DFT results

ruthenium disulfide (P63/mmc) by PET-MAD-S 1.6 (machine-learned potential) (remark: doubtful: it includes the strain energy of another functional's geometry) => energy relative to the pyrite structure 456.7 meV/atom